Simulation summary

| crystal | space group | case | functional | remark | result | measured |
|---|---|---|---|---|---|---|
| Ba2SrO3 | Immm | - | r2SCAN+D3(BJ)-ATM | - | average electronic part of the relative permittivity 3.793; directionally averaged long-wavelength refractive index 1.948 | - |
| RbPdF3 | Pm-3m | - | DFT-r2SCAN | - | rms atomic displacement of rubidium per Cartesian direction at 298 K 0.129 angstrom; rms atomic displacement of palladium per Cartesian direction at 298 K 0.075 angstrom; rms atomic displacement of fluorine per Cartesian direction at 298 K 0.135 angstrom | - |
| ZnLaSn | P4/nmm | - | DFT-HSE06 | - | calculated bandgap 0.00 eV | - |
| PrCd2 | P6/mmm | - | DFT-r2SCAN | - | average QTAIM charge of Pr 1.26 e; average QTAIM charge of Cd -0.63 e | - |
| chalcopyrite ZnGeP2 | I-42d | structure from r2SCAN relaxation | CAM-B3LYP | - | calculated bandgap 4.49 eV | band gap 2.2 eV (chalcopyrite, 298 K) |
| CaMn(HAsO4)2·2H2O | P-1 | - | r2SCAN+U+rVV10 | - | in-plane electron mass 0.51 m_e; m*_DOS (electrons) 0.49 m_e; electron effective density of states (Nc) at room temperature 8.6e+18 cm^-3; ΔE to next CB (same spin) 1.12 eV; hole DOS effective mass 16 m_e; effective density of states in the valence band at room temperature 1.6e+21 cm^-3 | - |
| Np2O2Cl5 | C2/m | - | r2SCAN+U | - | average QTAIM charge of Np 2.57 e; average QTAIM charge of O -1.03 e; average QTAIM charge of Cl -0.61 e | - |
| ordered CaPd2Ge0.5Si1.5 | P-4m2 | - | DFT-r2SCAN | - | absolute value of the nuclear quadrupole coupling constant of germanium 47.6 MHz; highest zero-field quadrupole resonance frequency of the Ge nuclei 7.93 MHz | - |
| Ba3SrRe2O9 | P63/m | - | DFT-r2SCAN | - | O c-axis RMS displacement at 298 K 0.109 angstrom; rms vibrational amplitude of oxygen in a direction perpendicular to c at 298 K 0.108 angstrom | - |
| ilmenite-type CdGeO3 (01-12) surface | - | terminated by O over CdO, from the bulk band edges | DFT-r2SCAN | - | surface IP 7.01 eV | - |
| MgIr2O6 | P42/mnm | - | DFT-r2SCAN | - | dω/dP of the highest-frequency phonon 5.2 cm-1/GPa; mode Grüneisen parameter γ of the highest optical phonon 1.56; minimum Grüneisen coefficient of vibrational modes with wavenumbers of at least 50 cm-1 -3.6; modulus of volume elasticity 224 GPa | - |
| melt-quenched amorphous Si-H-N-O (30 at.% H, 27 at.% N and 10 at.% O, balance Si, mass density 2.539 g cm⁻³) | - | - | DFT-r2SCAN | a learned potential made the glass | low-frequency dielectric constant 6.69 | - |
| Zr3GeO8 | I-42m | O 1s core level | DFT-HSE06 | - | E_B referred to the valence-band maximum (VBM) 526.66 eV | - |
| C16H13BrN2O2 | P-1 | - | r2SCAN+rVV10 | - | average volume of carbon atoms by Bader partitioning 9.5 Å³; average volume of hydrogen atoms by Bader partitioning 6.4 Å³; average volume of oxygen atoms by Bader partitioning 19.2 Å³; average volume of nitrogen atoms by Bader partitioning 13.6 Å³; average volume of bromine atoms by Bader partitioning 36.2 Å³ | - |
| Na4CaCr3O12 | I-42d | - | DFT-r2SCAN | - | ρ_calc 2.96 g/cm3; atomization energy per atom 4.69 eV per atom | - |
| Cm2SCl4 | C2/c | - | DFT-r2SCAN | - | Cm 6d orbital occupancy per atom 1.7; Cm 5f orbital occupancy per atom 7.1; ε_5f − E_VBM (Cm, occupied states) -1.97 eV; number of 3p electrons per sulfur atom in filled states 4.6; S 3p-band center vs. VBM (occupied states) -1.04 eV; number of 3p electrons per chlorine atom in filled states 5.4 | - |
| ordered CdTe0.25Se0.25S0.5 | I-42m | - | r2SCAN+rVV10 shifted to the HSE06 gap | - | refractive index in the long-wavelength limit 2.47; optical dielectric constant 6.08; real refractive index (589 nm) 2.67; long-wavelength birefringence 0.007; refractive-index anisotropy at 589 nm 0.054; direct-transition absorption onset at α = 1 × 10⁴ cm⁻¹ 1.63 eV | - |
| ordered Sn0.125Ge0.625Si0.25 | Cmm2 | ε_biax = +4.5% in the (001) plane | DFT-r2SCAN | - | V/N 24.8 Å³/atom | - |
| Cs2CaCdBi2 | P-4m2 | - | r2SCAN+rVV10 | - | number of 5p electrons per cesium atom in filled states 6.0; Cs 5p-band center vs. VBM (occupied states) -9.44 eV; number of 4d electrons per cadmium atom in filled states 10; Cd 4d-band center vs. VBM (occupied states) -8.36 eV; number of 6s electrons per bismuth atom in filled states 1.8; Bi 6s-band center vs. VBM (occupied states) -9.83 eV | - |
| Zr6TiIn | P4/mmm | - | DFT-r2SCAN | - | formation enthalpy -0.10 eV per atom | - |
| K2CaZn2Se4 | C2/m | - | r2SCAN+rVV10 | - | m*_DOS (electrons) 0.25 m_e; electron effective density of states (Nc) at room temperature 3.2e+18 cm^-3; spacing of the two lowest CBs 0.47 eV; m_h 0.86 m_e; hole DOS effective mass 2.0 m_e; effective density of states in the valence band at room temperature 7e+19 cm^-3 | - |
| Tl3MgHg2F9 | P-3m1 | - | DFT-r2SCAN | - | V/N 16.5 Å³/atom | - |
| Mg4Sb2O9 | P-3c1 | O-site vacancy, 6f site at (0.29, 0, 0.25) | r2SCAN with HSE06 band edges | - | (2+/+) double donor level above the valence band 2.76 eV; (2+/+) double donor level below the conduction band 2.07 eV; (+/0) donor level above the valence band 3.09 eV; (+/0) donor level below the conduction band 1.73 eV; (0/-) acceptor level above the valence band 4.72 eV; (0/-) acceptor level below the conduction band 0.11 eV | - |
| ScSeS | P-1 | evaluated at temperature T = 300 K | DFT-r2SCAN | - | grain-interior phonon thermal conductivity parallel to a at 100 nm grain size 2.3 W m-1 K-1; lattice contribution to the thermal conductivity along b within one grain of size 100 nm 2.4 W m-1 K-1; phonon thermal conductivity in the c direction inside one 100 nm grain 1.9 W m-1 K-1 | - |